Formula, Symmetry, Theory, Remark, Result
Cd₆Zn₄Se₂TeS₇, "Pm, No. 6", PBEsol, -, unit-cell volume (20 atoms) 479.0 Å³; volume per atom 23.95 Å³
YTaPb, "P4/nmm, No. 129", HSE06, -, unit cell volume 145.7 Å³; number of atoms in the cell 6; volume per atom 24.29 Å³
fcc columbium, -, PBEsol, -, conventional cell volume (4 atoms) 73.29 Å³
GeTaNbO₆, "P4₂nm, No. 102", PET-OMat-S (machine-learned potential), -, unit cell volume 230.0 Å³; number of formula units Z 2; volume per atom 12.78 Å³
Sc2Rh4ZnAgB, I4mm, PBEsol, -, conventional cell volume 256.0 Å³; number of formula units Z 2
Cd2PCl2, P21/c, r²SCAN, -, unit cell volume (Z = 4) 486.6 Å³
ReFe₄, "I4/mmm, No. 139", PBEsol, -, cell volume 116.7 Å³; number of formula units Z 2; volume per atom 11.67 Å³
La₂Pd₄AgSb₃, "P4̄m2, No. 115", r²SCAN, -, unit cell volume 223.4 Å³; number of atoms in the cell 10
CoNiAg₂Cu₄, "P4/nmm, No. 129", PET-OMat-S (machine-learned potential), -, volume of the conventional unit cell 209.1 Å³; number of atoms in the cell 16; volume per atom 13.07 Å³
Ge₅Si₉, "Imm2, No. 44", Tersoff (force field), -, volume of the unit cell (Z = 2) 585.5 Å³
Cr2ZrSbO8, Cmmm, r²SCAN+U, -, unit cell volume (24 atoms) 264.0 Å³
NbCo₃Si₄, "R3, No. 146", GFN1-xTB (tight binding), -, unit cell volume (hexagonal axes) 306.9 Å³; number of formula units Z 3
Sc₂Ag₂C, "R3̄m, No. 166", PET-OMAD-S (machine-learned potential), -, "unit cell volume (hexagonal axes, Z = 3) 251.1 Å³"
Al₄B₃P₇, "Imm2, No. 44", PBEsol, -, unit cell volume 454.9 Å³; number of atoms in the cell 28; volume per atom 16.25 Å³
MgV₂O₆ (magnesium metavanadate), "C2/m, No. 12", TM, "doubtful: the cells may differ in a second way, such as a distortion that only some of them made, so their differences needn't come from the stated change", cell volume V (Z = 2) 229.7 Å³
NbAs₂S₂, "R3̄m, No. 166", r²SCAN+D3, -, unit cell volume (hexagonal axes) 314.8 Å³; number of atoms in the cell 15
CdHgZn₂S₄, "I4̄, No. 82", vdW-DF-cx, -, conventional cell volume 363.4 Å³; number of formula units Z 2
Rb₂InScS₄, "P2/m, No. 10", PBEsol, -, cell volume 194.0 Å³; number of formula units Z 1
alpha-silver aluminium oxide, -, HISS, -, "unit cell volume (hexagonal axes, 12 atoms) 130.9 Å³; volume per atom 10.91 Å³"
Ba₄MgZn₃Al₂, "Cm, No. 8", PET-OMat-S (machine-learned potential), -, unit cell volume 634.4 Å³; number of atoms in the cell 20
Zr₄CuSe₄S₄, "F4̄3m, No. 216", PBEsol, -, unit cell volume 1123 Å³; number of atoms in the cell 52
ZrNi₂Si₂, "I4/mmm, No. 139", PBEsol, -, unit cell volume (Z = 2) 134.1 Å³
LaN₂, "C2/c, No. 15", HSE06, -, volume of the unit cell 174.5 Å³; number of formula units Z 4
ScBr₃ (scandium(III) bromide), "P6₃/mmc, No. 194", HSE06+D3, -, volume of the conventional unit cell (8 atoms) 266.0 Å³
Co3IrSi8, C2/m, GFN1-xTB (tight binding), -, conventional cell volume 345.0 Å³; number of atoms in the cell 24
BaLaCuO₄, "I4mm, No. 107", HSE06, doubtful: it relaxed to a cell whose proportions differ from the given one's by over 8%, conventional cell volume 197.2 Å³; number of formula units Z 2
Be₂SnGeAs₄, "I4̄, No. 82", PBEsol, -, volume of the conventional unit cell 332.9 Å³; number of formula units Z 2
sulvanite Cu3NbTe4, P-43m, PBEsol, -, unit cell volume 201.6 Å³; number of atoms in the cell 8
Sc2ZrCoCu2Al3, Amm2, PET-OMat-S (machine-learned potential), -, unit cell volume 296.5 Å³; number of atoms in the cell 18
CsN₂, "I4/mmm, No. 139", r²SCAN+SOC, -, volume of the conventional unit cell (6 atoms) 155.0 Å³; volume per atom 25.84 Å³
TaAs, P63mc, MACE-MPA-0 (machine-learned potential), -, volume of the conventional unit cell 74.95 Å³; number of atoms in the cell 4
HfZrGe₂O₈, "I4̄, No. 82", MACE-MPA-0 (machine-learned potential), -, volume of the unit cell 257.2 Å³; number of atoms in the cell 24; volume per atom 10.71 Å³